DFT results

crystal; symmetry; functional; remark; result
FePO4; I-4; r2SCAN+U; -; "cell volume V 199.2 Å³; number of atoms in the cell 12; volume per atom 16.60 Å³"
Sr2CdBi2; Cmc21; MACE-MPA-0 (machine-learned potential); -; cell volume V (Z = 4) 705.9 Å³
hexagonal Zn3Mg3Sr; P63/m, no. 176; r²SCAN; -; "cell volume V 309.3 Å³; number of formula units Z 2; volume per atom 22.09 Å³"
hexagonal CrSe (chromium(II) selenide); P63/mmc, no. 194; GGA-PBEsol; not the ground state; cell volume V (4 atoms) 67.63 Å³
orthorhombic AgNbO3 (silver niobate); Cmcm, no. 63; HSE06; -; "cell volume V 483.6 Å³; number of atoms in the cell 40"
tetragonal InAg2BS4; I-4, no. 82; r²SCAN; -; cell volume V (16 atoms) 323.5 Å³
monoclinic C4H7BrINS2; Cc, no. 9; r²SCAN; -; "cell volume V (Z = 4) 948.2 Å³; volume per atom 14.82 Å³"
cubic Pd (palladium); Fm-3m, no. 225; revTPSS; -; "cell volume V 58.34 Å³; number of atoms in the cell 4"
tetragonal Al3Ga2Ti; P-4m2, no. 115; r²SCAN; -; "cell volume V (6 atoms) 99.54 Å³; volume per atom 16.59 Å³"
cubic C (carbon); Fd-3m, no. 227; r2SCAN+rVV10; -; "cell volume V 45.15 Å³; number of atoms in the cell 8"
Hf3TiC2N2; P4/mmm; r2SCAN+SOC; -; cell volume V (8 atoms) 92.17 Å³
rhombohedral Zn2Be3SeTe4; R3m, no. 160; PET-OMAD-S (machine-learned potential); -; "cell volume V (hexagonal axes) 699.0 Å³; number of formula units Z 3"
orthorhombic W3NbSe8; Imm2, no. 44; r2SCAN+D3(BJ); -; "cell volume V 500.3 Å³; number of atoms in the cell 24"
rhombohedral BiCaSrSbO6; R3, no. 146; r2SCAN+D4; -; "cell volume V (hexagonal axes) 430.0 Å³; number of formula units Z 3"
tetragonal V2GaO4; I41/amd, no. 141; r²SCAN; -; cell volume V (Z = 4) 292.0 Å³
rhombohedral Zn6CdSe7; R3m, no. 160; r²SCAN; -; cell volume V (hexagonal axes, 42 atoms) 988.8 Å³
tetragonal BiScTe; P4/nmm, no. 129; r²SCAN; -; "cell volume V 164.9 Å³; number of atoms in the cell 6"
Mg4Sn3; Immm; LDA; -; "cell volume V 320.3 Å³; number of atoms in the cell 14; volume per atom 22.88 Å³"
cubic perovskite calcium zirconate; -; HSE06; -; cell volume V (5 atoms) 69.05 Å³
filled Re3B-type V3PN; -; r²SCAN; -; cell volume V (Z = 4) 219.6 Å³
monoclinic Co2TaB; P21/c, no. 14; MACE-MPA-0 (machine-learned potential); -; cell volume V (Z = 4) 173.0 Å³
monoclinic ordered Cd0.4Hg0.6Se0.4Te0.2S0.4; Pm, no. 6; PET-OMat-S (machine-learned potential); -; "cell volume V 601.4 Å³; number of atoms in the cell 20"
rhombohedral CdNi2AgSc4; R-3m, no. 166; r²SCAN; -; "cell volume V (hexagonal axes) 437.6 Å³; number of formula units Z 3"
cubic Ba3AsSb; Pm-3m, no. 221; vdW-DF-C09; -; cell volume V (Z = 1) 224.9 Å³
hexagonal RbCl (rubidium chloride); P63/mmc, no. 194; PBE+D3(BJ); -; cell volume V (Z = 2) 180.3 Å³
triclinic NbTaY3La3S14; P1, no. 1; GGA-PBEsol; -; "cell volume V 496.2 Å³; number of atoms in the cell 22"
Ba2SnTiO6; Fm-3m; MACE-MPA-0 (machine-learned potential); -; "cell volume V (40 atoms) 550.7 Å³; volume per atom 13.77 Å³"
tetragonal ZrFe2Cu6S8; P-4m2, no. 115; GGA-PBEsol; not the ground state; "cell volume V 290.9 Å³; number of atoms in the cell 17"
orthorhombic Cu2V; Immm, no. 71; GGA-PBEsol; doubtful: it relaxed to a cell whose proportions differ from the given one's by over 8%; "cell volume V 71.61 Å³; number of formula units Z 2"
Zr4Mo3Re3Tc2; P-6m2; r²SCAN; -; "cell volume V 211.6 Å³; number of atoms in the cell 12"
orthorhombic Al6As5Sb; C222, no. 21; GFN1-xTB (tight binding); -; "cell volume V 534.4 Å³; number of atoms in the cell 24"
tetragonal In2Cu2NiAuZr2; P-4m2, no. 115; optPBE-vdW; -; "cell volume V 139.6 Å³; number of formula units Z 1"